Compound, Space group, Theory, Remark, Result
ScWMoB6, R3m, r2SCAN meta-GGA, -, unit cell volume (hexagonal axes) 251.6 Å³; number of atoms in the cell 27
monoclinic tantalum dioxide fluoride, Cc, r2SCAN meta-GGA, -, cell volume 236.3 Å³; number of formula units Z 4
rhombohedral BaPd3, R-3m, r2SCAN meta-GGA, -, cell volume (hexagonal axes) 735.5 Å³; number of formula units Z 9
orthorhombic KNiAlF6, Imma, r²SCAN+U, -, unit cell volume (Z = 4) 488.5 Å³
orthorhombic SrPtO3, Cmcm, SCAN+rVV10, -, cell volume (Z = 4) 246.6 Å³; volume per atom 12.33 Å³
orthorhombic RuMn, Cmmm, DFT (PBE), not the ground state, cell volume V 54.15 Å³; number of atoms in the cell 4
MgSc2SiO6, P-6m2, vdW-DF-C09, -, volume of the conventional unit cell 107.6 Å³; number of formula units Z 1; volume per atom 10.76 Å³
cadmium thiogallate (CdGa2S4), -, DFT (PBE), -, unit cell volume (Z = 2) 330.3 Å³; volume per atom 23.59 Å³
cubic ScRu2Zn, Fm-3m, DFT (PBEsol), -, volume of the unit cell 231.0 Å³; number of formula units Z 4
tetragonal YRhAu2, P4/mmm, optB86b-vdW, -, conventional cell volume 72.02 Å³; number of atoms in the cell 4
BaCu2O3, I41/amd, r2SCAN meta-GGA, -, volume of the conventional unit cell 344.6 Å³; number of formula units Z 4; volume per atom 14.36 Å³
cubic perovskite caesium lead bromide, -, DFT (PBE), -, volume of the unit cell 217.1 Å³; number of formula units Z 1
HgCdS2, P4/mmm, DFT (PBEsol), -, volume of the unit cell 80.37 Å³; number of formula units Z 1
triclinic Hf15SnO10N14, P1, r2SCAN meta-GGA, -, volume of the conventional unit cell 516.8 Å³; number of atoms in the cell 40
rhombohedral Ti3AgTe6, R-3, PET-OMAD-S (machine-learned potential), -, "conventional cell volume (hexagonal axes, Z = 3) 755.8 Å³; volume per atom 25.19 Å³"
CuPt-ordered In2PAs, R3m, DFT (PBEsol), -, "volume of the conventional unit cell (hexagonal axes, 12 atoms) 321.5 Å³; volume per atom 26.79 Å³"
rhombohedral BaNiSe2, R-3m, SevenNet-l3i5 (machine-learned potential), -, "cell volume (hexagonal axes, Z = 3) 295.1 Å³"
tetragonal SrCaTa2O6, P4/mmm, DFT (PBE), -, unit-cell volume 132.4 Å³; number of formula units Z 1
cubic antiperovskite Sr3GeO, Pm-3m, BEEF-vdW, -, cell volume (Z = 1) 132.8 Å³
hexagonal TiRhNi2, P6_3/mmc, DFT (PBE), -, cell volume V 305.3 Å³; number of formula units Z 6
orthorhombic Sc2Pt5Zn, Pbam, r2SCAN meta-GGA, -, cell volume V 250.2 Å³; number of formula units Z 2; volume per atom 15.64 Å³
rhombohedral Na2ZrMoO6, R3, PET-OMAD-S (machine-learned potential), -, "cell volume (hexagonal axes, Z = 3) 363.5 Å³; volume per atom 12.12 Å³"
monoclinic K2NaGaI4, P2/m, DFT (PBEsol), -, unit-cell volume (8 atoms) 303.8 Å³
Pd4Cd5, I4/mmm, r2SCAN meta-GGA, -, conventional cell volume (Z = 2) 315.5 Å³; volume per atom 17.53 Å³